B2 O5 W1 [P2<sub>1</sub>/c] / r²SCAN+U / total spin moment per formula unit: 0.00 μB